First-principles data

Formula & Symmetry & Case & Method & Tensile surface stress averaged over directions [N/m] \\
\hline
zirconium iron phosphide (ZrFe$_{5}$P$_{3}$) & #62 & (001) surface plane, outermost layer P, subsurface Fe and Fe & r²SCAN & 0.3 \\
D022 vanadium trialuminide(101) surface & #139 & outermost layer a half-occupied layer of Al, subsurface Al and V & r²SCAN & 2.2 \\
titanium vanadium carbide (Ti$_{3}$VC$_{2}$) & #74 & (011) surface plane, outermost layer C, subsurface 2 Ti & r²SCAN & 1.3 \\
Rh2FeSn & I4/mmm & (001) surface, ending in half a plane of FeSn over 2 Rh & r²SCAN & 0.5 \\
ordered Sr$_{0.5}$Ca$_{0.5}$O$_{2}$(10$\bar{2}$) surface & #5 & outermost layer O, subsurface O and SrCa & r²SCAN & -0.5 \\
Rh$_{3}$ZnIn$_{3}$ intermetallic & #166 & (01$\bar{1}$2) surface plane, outermost layer a half-occupied layer of RhZnIn, subsurface Rh$_{2}$In$_{2}$ & r²SCAN & 1.8 \\
ordered Ba$_{0.25}$Sr$_{0.25}$Ca$_{0.5}$S(110) surface & #74 & outermost layer BaSrCa$_{2}$S$_{4}$, subsurface BaSrCa$_{2}$S$_{4}$ & r2SCAN+rVV10 & 1.0 \\
CN$_{4}$Ti$_{5}$(0001) surface & #166 & outermost layer a half-occupied layer of Ti, subsurface N, Ti, N and Ti & r²SCAN & 0.0 \\
Mg$_{3}$BN$_{3}$ (magnesium boron nitride) & #123 & (100) surface plane, outermost layer a half-occupied layer of Mg$_{2}$N, subsurface MgBN$_{2}$ & r²SCAN & -0.4 \\
zinc beryllium telluride (ZnBeTe$_{2}$) & #31 & (100) surface plane, outermost layer ZnBeTe$_{2}$, subsurface ZnBeTe$_{2}$ & r2SCAN+rVV10 & 0.3 \\
rocksalt neodymium phosphide(100) surface & - & outermost layer NdP, subsurface NdP & r²SCAN & 1.1 \\
YScTe3 & P21/m & (10-2) surface, ending in Te over Te and Sc & r2SCAN+rVV10 & 0.4 \\